Calculated properties

crystal	symmetry	functional	result
Cs2Cu2SnS4	No. 21	HSEsol	unit cell volume (18 atoms) 443.3 Å³
ZrTaSn2S8	No. 12	HSE12s+SOC	conventional cell volume 564.1 Å³; number of formula units Z 2
V3In2Sn5	No. 12	r2SCAN	cell volume V (Z = 4) 889.2 Å³; volume per atom 22.23 Å³
cubic perovskite strontium ferrate(IV)	No. 221	vdW-DF-C09	cell volume (Z = 1) 54.66 Å³
RbInO2	No. 61	HSE06	cell volume V 1260 Å³; number of formula units Z 16
Li5MgAl3TiF20	Cmm2	r2SCAN	volume of the conventional unit cell (Z = 2) 598.2 Å³; volume per atom 9.970 Å³
ilmenite-type manganese titanate	-	HSE06	cell volume (hexagonal axes, 30 atoms) 324.6 Å³; volume per atom 10.82 Å³
Ta6MoW4Fe	No. 44	SevenNet-l3i5 (machine-learned potential)	cell volume V 401.4 Å³; number of atoms in the cell 24; volume per atom 16.73 Å³